Simulation summary

DFT-r2SCAN gives hexagonal Sn<sub>3</sub>Zn<sub>6</sub>Sr<sub>2</sub> in P-62m, #189 (remark: metallic, and in good metals electrons carry most of the heat) a bulk modulus divided by modulus of rigidity of 1.83, a longitudinal speed of sound of 3.81 km/s, a shear wave velocity of 2.14 km/s, a Debye-averaged speed of sound of 2.39 km/s, a T<sub>D</sub> of 250 K and a minimum lattice thermal conductivity of 0.56 W m-1 K-1. DFT-r2SCAN predicts that SrMg4In in Pmma has an imaginary dielectric function ε<sub>2</sub> (interband only) at 0.5 eV of 25, an imaginary dielectric function ε<sub>2</sub> (interband only) at 0.75 eV of 27, an imaginary dielectric function ε<sub>2</sub> (interband only) at 1 eV of 38, an imaginary dielectric function ε<sub>2</sub> (interband only) at 1.25 eV of 47, an imaginary dielectric function ε<sub>2</sub> (interband only) at 1.5 eV of 49 and an imaginary dielectric function ε<sub>2</sub> (interband only) at 2 eV of 29. r2SCAN+rVV10 predicts that Fm-3m PtIn2(111) on Fm-3m Rb2O(111) (remark: this method failed a lab check: work of separation) has a work per unit area to separate the interface into two free surfaces of 1.02 J/m². DFT-r2SCAN predicts that monoclinic SnIn<sub>3</sub>Au<sub>8</sub> in Cm, #8 has a Sn 5s electron count per atom (filled states) of 1.6, a Sn 5s-band center vs. E<sub>F</sub> (occupied states) of -7.29 eV, a Sn 5p electron count per atom (filled states) of 2.6 and a Sn 5p-band center vs. E<sub>F</sub> (occupied states) of -3.58 eV. DFT-r2SCAN predicts that Pd5AgAu4 in P4/mmm has a plasma energy ħω_p of 6.46 eV, an rms band velocity at the Fermi level of 7.66 ×10⁵ m/s, a product of resistivity and mean free path of 9.97 ×10⁻¹⁶ Ω m², a lowest plasma frequency ω<sub>p</sub> of 5.68 eV, a maximum Drude plasma frequency of 6.82 eV and a resistivity–mean free path product along the best axis of 8.49 ×10⁻¹⁶ Ω m². DFT-r2SCAN gives an orthorhombic Sn<sub>2</sub>CuSr(100) slab in Cmcm, #63 (terminated by Sn2CuSr over Sn2CuSr) a WF of 3.47 eV. r2SCAN+rVV10 predicts that cubic YSe (100) deposited on trigonal CaCd<sub>2</sub>P<sub>2</sub> (10-11) (remark: this method failed a lab check: work of separation) has a work per unit area to separate the interface into two free surfaces of 0.805 J/m². r2SCAN+rVV10 predicts that orthorhombic SrCd<sub>2</sub>Br<sub>6</sub>·8H<sub>2</sub>O in P2<sub>1</sub>2<sub>1</sub>2, #18 has an electron effective mass of 0.41 m_e.